r²SCAN predicts that Ca2CoO3 (P-3m1, no. 164) (remark: doubtful: the run may have ended in a false, metastable or unconverged electronic or spin state) has a minimum optical phonon frequency ω_min at the Γ point (imaginary modes negative) of 138.1 cm^-1.
PET-MAD-S 1.6 (machine-learned potential) predicts that Rb2CaZnF6 (Fm-3m) has a minimum optical phonon frequency ω_min at the Γ point (imaginary modes negative) of 74.50 cm^-1, an average lattice thermal conductivity at room temperature of 2.049 W/mK and a lattice thermal conductivity (κxx + κyy + κzz)/3 at room temperature with one isotope per element of 2.055 W/mK.
SevenNet-l3i5+D3(BJ) (machine-learned potential) gives MgCdZnSe3 (R3m) a minimum optical phonon frequency ω_min at the Γ point (imaginary modes negative) of 29.95 cm^-1.
SevenNet-0 (machine-learned potential) predicts that Si2SnGe (Cc, no. 9) (-1% uniaxial deformation along [001]) has a minimum optical phonon frequency ω_min at the Γ point (imaginary modes negative) of 75.82 cm^-1.
GGA-PBEsol gives In3As2 (R-3m, no. 166) a minimum optical phonon frequency ω_min at the Γ point (imaginary modes negative) of 62.63 cm^-1.
GGA-PBEsol predicts that CaCd2Sb2 (P-3m1) (at 6 GPa) has a minimum optical phonon frequency ω_min at the Γ point (imaginary modes negative) of 55.66 cm^-1.
GGA-PBEsol gives 4H-SiC (P63mc) (at 10 GPa) a minimum optical phonon frequency ω_min at the Γ point (imaginary modes negative) of 187.9 cm^-1, an average lattice thermal conductivity at room temperature of 551.7 W/mK, a lattice contribution to the thermal conductivity normal to the c axis at room temperature of 588.3 W/mK, a c-axis component of the lattice thermal conductivity tensor at room temperature of 478.5 W/mK and a lattice thermal conductivity (κxx + κyy + κzz)/3 at room temperature with one isotope per element of 635.1 W/mK. As measured, SiC (4H, P63mc) at ambient pressure has a thermal conductivity of 4.9 W/(cm K) (300 K), a thermal conductivity of 471 W/(m K) (single crystal, in the basal plane, 300 K, semi-insulating) and a thermal conductivity of 345 W/(m K) (single crystal, along c, 300 K, semi-insulating).
EAM (force field) gives Pd7Co (Fm-3m, no. 225) a minimum optical phonon frequency ω_min at the Γ point (imaginary modes negative) of 77.62 cm^-1.
HSE predicts that BaLaS2F (P4/nmm) (+1% biaxial strain in the (100) plane, other dimensions held) has a minimum optical phonon frequency ω_min at the Γ point (imaginary modes negative) of 16.64 cm^-1.
PET-OMat-S (machine-learned potential) gives IrCu2Al (F-43m, no. 216) a minimum optical phonon frequency ω_min at the Γ point (imaginary modes negative) of 139.3 cm^-1.
r²SCAN gives Ba2LaTaO6 (R-3, no. 148) (biaxial ε∥ = +2.4%, (10-10) plane) a minimum optical phonon frequency ω_min at the Γ point (imaginary modes negative) of 56.26 cm^-1.
HSE predicts that BaHSI (P63mc, no. 186) has a minimum optical phonon frequency ω_min at the Γ point (imaginary modes negative) of 28.95 cm^-1.
GGA-PBEsol predicts that Nb2MoNi (P4/mmm) has a minimum optical phonon frequency ω_min at the Γ point (imaginary modes negative) of 123.9 cm^-1.
GGA-PBEsol predicts that MoMn4 (I4/m, no. 87) has a minimum optical phonon frequency ω_min at the Γ point (imaginary modes negative) of 175.0 cm^-1.
r²SCAN gives TiNiGa (P-62m, no. 189) (biaxial ε∥ = -1%, (10-10) plane) a minimum optical phonon frequency ω_min at the Γ point (imaginary modes negative) of 129.3 cm^-1.
MACE-MPA-0+D3(BJ) (machine-learned potential) gives ScSeF (C2/m, no. 12) (+2.25% biaxial strain parallel to (001), zero out-of-plane strain) a minimum optical phonon frequency ω_min at the Γ point (imaginary modes negative) of 83.74 cm^-1.
HSE gives SrPd2In (P63/mmc, no. 194) (+0.5% uniaxial deformation along [11-20]) a minimum optical phonon frequency ω_min at the Γ point (imaginary modes negative) of 35.51 cm^-1.
HSE predicts that Ba2CoCuN (P4/mmm, no. 123) has a minimum optical phonon frequency ω_min at the Γ point (imaginary modes negative) of 48.41 cm^-1.
vdW-DF3-opt2 gives cyclohexaselenium (Se) (P = 4 GPa) a minimum optical phonon frequency ω_min at the Γ point (imaginary modes negative) of 99.58 cm^-1.
GGA-PBEsol predicts that In3PAs2 (P63mc, no. 186) has a minimum optical phonon frequency ω_min at the Γ point (imaginary modes negative) of 28.11 cm^-1, an average lattice thermal conductivity at room temperature of 21.77 W/mK, a lattice contribution to the thermal conductivity normal to the c axis at room temperature of 22.80 W/mK, a c-axis component of the lattice thermal conductivity tensor at room temperature of 19.71 W/mK and a lattice thermal conductivity (κxx + κyy + κzz)/3 at room temperature with one isotope per element of 21.82 W/mK.
PET-OMat-S (machine-learned potential) gives VCo2Zn (P4/mmm, no. 123) (under +1.5% shear between [110] and [001]) a minimum optical phonon frequency ω_min at the Γ point (imaginary modes negative) of 168.3 cm^-1.
HISS predicts that Al2PAs (P3m1) (on the lattice of Ga2PAs) has a minimum optical phonon frequency ω_min at the Γ point (imaginary modes negative) of 52.32 cm^-1.
MACE-MPA-0 (machine-learned potential) gives MgLa2ZrO6 (R-3) (on the lattice of MgLa2TiO6) a minimum optical phonon frequency ω_min at the Γ point (imaginary modes negative) of -52.32 cm^-1.
SevenNet-0 (machine-learned potential) gives Nb2WMo (Fm-3m, no. 225) a minimum optical phonon frequency ω_min at the Γ point (imaginary modes negative) of 24.82 cm^-1.
GGA-PBEsol predicts that HfZrTa2Si2 (Fmm2, no. 42) has a minimum optical phonon frequency ω_min at the Γ point (imaginary modes negative) of 115.8 cm^-1, an electron-phonon coupling parameter of 0.363 and a conduction-electron mean free path at room temperature of 5.648 nm.
PET-OMAD-S+D3(BJ) (machine-learned potential) predicts that Al5N2PAs2 (R3m, no. 160) has a minimum optical phonon frequency ω_min at the Γ point (imaginary modes negative) of -28.05 cm^-1.
r²SCAN predicts that TaNiCu2 (P4mm, no. 99) has a minimum optical phonon frequency ω_min at the Γ point (imaginary modes negative) of 127.2 cm^-1.
PET-OMat-S (machine-learned potential) gives Sc3RhAl3Sn2 (P-62m, no. 189) a minimum optical phonon frequency ω_min at the Γ point (imaginary modes negative) of 106.5 cm^-1.
SevenNet-0 (machine-learned potential) gives TiMoNi4Ag2 (P-4m2, no. 115) a minimum optical phonon frequency ω_min at the Γ point (imaginary modes negative) of 80.68 cm^-1.
r²SCAN predicts that InGaZnO4 (R3m, no. 160) (+1% uniaxial deformation along [0001]) has a minimum optical phonon frequency ω_min at the Γ point (imaginary modes negative) of 89.63 cm^-1, an average lattice thermal conductivity at room temperature of 22.30 W/mK, a lattice contribution to the thermal conductivity normal to the c axis at room temperature of 24.93 W/mK, a c-axis component of the lattice thermal conductivity tensor at room temperature of 17.03 W/mK and a lattice thermal conductivity (κxx + κyy + κzz)/3 at room temperature with one isotope per element of 22.77 W/mK.
PET-MAD-S 1.6 (machine-learned potential) predicts that Mg5ZnS2Te4 (P3m1, no. 156) (biaxial ε∥ = -1.2%, (0001) plane) has a minimum optical phonon frequency ω_min at the Γ point (imaginary modes negative) of 23.88 cm^-1.
r²SCAN+D3(BJ) gives SrIn2Se4 (I422) (on the lattice of CaIn2Se4) a minimum optical phonon frequency ω_min at the Γ point (imaginary modes negative) of 47.72 cm^-1, a mean high-frequency relative permittivity of 6.521, a direction-averaged n(0) of 2.554 and a linear birefringence (e-ray index minus o-ray index) of 0.371.